Computed values

We ran r²SCAN on monoclinic SrAgF4 (space group C2/m) and found that its bulk modulus is 51 GPa. We ran r²SCAN on rhombohedral La6NiRuIn2 (space group R-3) and found that its absorption of a small sphere in water (400 to 700 nm) is 18 μm²/μm³ and its absorption of a small sphere in water (700 to 1350 nm) is 5.3 μm²/μm³.